Simulation summary

With r²SCAN, we obtain for ScSi(010)/Si(001) contact with P dopant atoms on interfacial Si sites (1.69×10¹⁴ per cm²) (remark: a lone dopant may differ; an idealized interface; this method failed its lab check) a site energy inside ScSi with respect to that inside Si of -1.19 eV.